Simulation summary

| Compound | Symmetry | Case | Functional | Remark | Result |
|---|---|---|---|---|---|
| zinc-blende GaSb | F-43m, No. 216 | interstitial H (H_i) | HSE06 | - | magnetic moment (q = +1) 0 μ_B |
| h-BN | P63/mmc, No. 194 | N antisite on the B site (N_B) | HSE06 | N_B(+2) may not be converged | magnetic moment (q = +2) 0 μ_B |
| CuAu-I ordered InGaAs2 | P-4m2 | S on As's site next to Si on In's site, an ordered alloy | HSE06 | - | magnetic moment (q = +2) 0 μ_B |
| wurtzite GaN | P63mc, No. 186 | Si dopant on a Ga site adjacent to an Al dopant on a Ga site (Si_Ga–Al_Ga) | HSE06 | - | magnetic moment (q = +1) 0 μ_B |